Computed values

## Cu2Ti5W (I4/mmm)
LDA (VWN) results
calculated Eg: 0.0 eV

## CHfLa (Pmmn)
HSE06 results
density of electronic states g(E) within roughly 0.2 eV on either side of the Fermi level: 0.712 states/eV per atom

## Na2O6Rh2Zr (C2/m)
r2SCAN results
me*[010]: 1.6 m_e
electron effective mass at 13° from [10−1]: 1.6 m_e
electron effective mass at 6° from [101]: 4.8 m_e

## CuMgO4V (Cmcm)
r2SCAN results
K0: 130 GPa

## LaMgZn17 (R3m)
r2SCAN results
remark: metallic, and in good metals electrons carry most of the heat
Pugh ratio (K/G): 1.87
speed of longitudinal sound waves: 4.47 km s⁻¹
shear wave velocity: 2.50 km s⁻¹
Debye velocity: 2.78 km s⁻¹
Debye temperature: 330 K
minimum lattice thermal conductivity κ_min: 0.84 W m⁻¹ K⁻¹

## Ca2ORa2Sb2 (I4/mmm)
r²SCAN+rVV10 shifted to the HSE06 gap results
refractive index n (λ → ∞): 2.82
high-frequency dielectric constant: 7.92
index of refraction at 589 nm: 3.14
Δn (long-wavelength limit): 0.178
birefringence (λ = 589 nm): 0.105
direct absorption edge (α = 1 μm⁻¹): 1.03 eV

## InSc3Se6 (R3)
MGGAC results
hole effective mass mh* harmonically averaged over directions: 0.439 m_e

## half-Heusler NiSbTb
r2SCAN results
largest linear electro-optic coefficient: 2.49 pm/V
max. electro-optic FOM (n³r): 173 pm/V
highest n³r normalized by the relative permittivity in the field direction: 8.71 pm/V
refr. index: 4.116

## Rh3Ti4V (I4/mmm), (1 0 0) face, top layer Rh3Ti4V, then Rh3Ti4V
r2SCAN results
E_surf: 2.3 J/m2

## non-crystalline Ag11Sb9Te80
r²SCAN+rVV10 results
remark: a learned potential made the glass
mass density (ρ): 6.212 g/cm3
Young's modulus: 24.129 GPa
average coordination number: 2.963
mean nearest-neighbour bond distance: 2.876 Å
energy of formation from the elements: 0.068 eV/atom

## non-crystalline SiO0.317N1.122
r²SCAN+rVV10 results
remark: a learned potential made the glass
mass density (ρ): 2.90 g/cm3

## Bi8K2Se13 (C2/m)
r²SCAN+rVV10 shifted to the HSE06 gap results
refractive index (589 nm, 11° from c): 4.38
refractive index at 589 nm in a direction 12° from the a axis: 4.69
real part of the refractive index for E ∥ b at 589 nm: 5.37

## Co3PdTe8 (C2/m)
r²SCAN+rVV10 results
volume per atom: 23 Å³ per atom

## interface between Nb3Ni and HfSiO4
r²SCAN with HSE06 band edges results
remark: a learned potential made the glass; doubtful
Schottky barrier to the valence band: 4.584 eV

## Ti2Zn17 (R-3m)
r2SCAN results
net spin moment: 0.0 μB per atom

## Mn4GaSe8 (F-43m)
r2SCAN results
EFG Vzz (Mn): 0.25 ×10²¹ V/m²
ηQ(Mn): 0.00
magnitude of the Mn quadrupole coupling constant: 2.01 MHz
Mn NQR frequency ν_NQR (highest line): 0.602 MHz
EFG Vzz (Ga): 0.00 ×10²¹ V/m²